monoclinic Al2Ga2GeO8 (C2/m), Pb atom occupying a Ga lattice site, 1 in 4 by DFT (PBEsol) (remark: doubtful) -> net spin magnetization integrated over the cell 0.287 Bohr magnetons, largest atomic spin magnetic moment 0.073 Bohr magnetons
2H-tungsten diselenide (P63/mmc), Sb atom occupying a W lattice site, 1 in 8 by DFT-LDA (remark: doubtful) -> net spin magnetization integrated over the cell 0.007 Bohr magnetons, largest atomic spin magnetic moment 0.000 Bohr magnetons
B3 aluminum phosphide, neutral Al self-interstitial, 32-atom cell by DFT (PBE) (remark: doubtful: the moment doesn't fit the electron count, so bands are partly filled on this k-mesh) -> net spin magnetization integrated over the cell 0.777 Bohr magnetons, largest atomic spin magnetic moment 0.009 Bohr magnetons
B1 strontium sulfide, Sc atom occupying a Sr lattice site, 1 in 16 by r2SCAN meta-GGA (remark: doubtful: the moment doesn't fit the electron count, so bands are partly filled on this k-mesh) -> net spin magnetization integrated over the cell 0.778 Bohr magnetons, largest atomic spin magnetic moment 0.306 Bohr magnetons
monoclinic GeSi5N8 (Pm), C atom occupying a N lattice site (site 6 of 8), 1 in 24 by DFT (PBE) -> net spin magnetization integrated over the cell 1 Bohr magnetons, largest atomic spin magnetic moment 0.377 Bohr magnetons
hexagonal VWS2Se2 (P-6m2), neutral Se-site vacancy, 24-atom cell by DFT-LDA -> net spin magnetization integrated over the cell 0.009 Bohr magnetons, largest atomic spin magnetic moment 0.002 Bohr magnetons, spin polarisation in the vicinity of the Fermi level -13.95 %
monoclinic Zn3Cd2Se3Te2 (Cm), Bi atom occupying a Se lattice site (next to 4 Zn), 1 in 9 by DFT (PBE) (remark: doubtful) -> net spin magnetization integrated over the cell 0.471 Bohr magnetons, largest atomic spin magnetic moment 0.232 Bohr magnetons
orthorhombic Hg2SiO4 (Fddd), Al atom occupying a Si lattice site, 1 in 4 by PBE+D3(BJ) (remark: doubtful) -> net spin magnetization integrated over the cell 0.326 Bohr magnetons, largest atomic spin magnetic moment 0.029 Bohr magnetons
tetragonal GeSi4C5 (I-4m2), Al atom occupying a Ge lattice site, 1 in 5 by r²SCAN+D3(BJ) (remark: doubtful) -> net spin magnetization integrated over the cell 0.213 Bohr magnetons, largest atomic spin magnetic moment 0.008 Bohr magnetons
GaAl2N3 (Cm), neutral N vacancy (site 6 of 6), 24-atom cell by PW91 (remark: doubtful) -> net spin magnetization integrated over the cell 0.448 Bohr magnetons, largest atomic spin magnetic moment 0.043 Bohr magnetons
TaVO5 (Pnma), Zr substituting for Ta, 1 in 4 by DFT (PBEsol) (remark: doubtful) -> net spin magnetization integrated over the cell 0.962 Bohr magnetons
rhombohedral AlInZn3O6 (R3m), Tl atom occupying a Zn lattice site (site 1 of 3), 1 in 12 by PBEsol0 (remark: doubtful) -> net spin magnetization integrated over the cell 0.500 Bohr magnetons, largest atomic spin magnetic moment 0.075 Bohr magnetons
cubic perovskite potassium nickel trifluoride (Pm-3m), Au atom occupying a Ni lattice site, 1 in 6 by DFT (PBE) -> net spin magnetization integrated over the cell 1 Bohr magnetons, largest atomic spin magnetic moment 1.533 Bohr magnetons
monoclinic Mo3WS4Se4 (Pm), neutral antisite Mo on the Se sublattice (site 2 of 4), 24-atom cell by rev-vdW-DF2 -> net spin magnetization integrated over the cell 2.001 Bohr magnetons, largest atomic spin magnetic moment 1.553 Bohr magnetons
cubic barium chloride (Fm-3m), neutral Cu in an interstitial position, 24-atom cell by PBE+D3(BJ) -> net spin magnetization integrated over the cell 1 Bohr magnetons, largest atomic spin magnetic moment 0.803 Bohr magnetons
stannite-type HgCu2GeS4, Ni atom occupying a Cu lattice site, 1 in 8 by DFT (PBEsol) (remark: doubtful: the moment doesn't fit the electron count, so bands are partly filled on this k-mesh) -> net spin magnetization integrated over the cell 0.818 Bohr magnetons, largest atomic spin magnetic moment 0.507 Bohr magnetons